Calculated properties

* Y$_6$C$_3$Cl$_5$ (C2/m): DFT-r2SCAN absorption cross section per particle volume (C$_{abs}$/V) for a small sphere immersed in water, 400 to 700 nm 11 μm²/μm³, absorption cross section per particle volume (C$_{abs}$/V) for a small sphere immersed in water, 700 to 1350 nm 6.5 μm²/μm³
* C$_{16}$H$_{14}$N$_4$NiO$_6$S$_4$ (P$\bar{1}$): r²SCAN+rVV10 first-neighbor distance r(N–H) 1.01 Å, first-neighbor distance r(C–H) 1.08 Å, first-neighbor distance r(C–O) 1.23 Å, NN C–C separation 1.38 Å, first-neighbor distance r(C–S) 1.72 Å, first-neighbor distance r(Ni–S) 2.15 Å
* amorphous Fe72B15W13: DFT-r2SCAN (remark: a learned potential made the glass) harmonic specific heat at 100 K 0.186 J/(g K), harmonic specific heat at 150 K 0.254 J/(g K), harmonic specific heat at 200 K 0.292 J/(g K), harmonic specific heat at 250 K 0.316 J/(g K), harmonic specific heat at 300 K 0.331 J/(g K), harmonic specific heat at 400 K 0.348 J/(g K)
* Ga$_2$CdI$_6$ (R3): r²SCAN+rVV10 ΔE$_f$ -0.58 eV/atom
* LiCoO2(10-14)/ZnIn2Te4(100): r²SCAN+rVV10 work of separation per unit area 0.277 J m-2, closest atomic contact across the interface 2.73 Å, interface dipole 0.146 eV
* TiRuAl3 (P3m1): DFT-HSE06 calculated electronic band gap 0.00 eV
* RbAg2SbS4 (P3221): LAK ΔE$_f$ -0.58 eV/atom
* Mn2PtTe6 (P-31m): r²SCAN+rVV10 electron occupation of the 5p subshell per tellurium atom 4.3, occupied Te 5p band centre relative to E$_F$ -3.14 eV